DFT results

Q: What does r²SCAN with spin–orbit coupling give for Cu1 Fe2 Rh3 (space group P-3m1)?
A: The μ₀M_spin is 1.39 T.